Simulation summary

crystal; space group; functional; absorption of a small sphere in water (400 to 700 nm) [μm²/μm³]; absorption of a small sphere in water (700 to 1350 nm) [μm²/μm³]
Nb2Fe3Ga; P63/mmc; r2SCAN meta-GGA; 12; 4.0
orthorhombic TiIrSi; Pnma; r2SCAN meta-GGA; 12; 3.4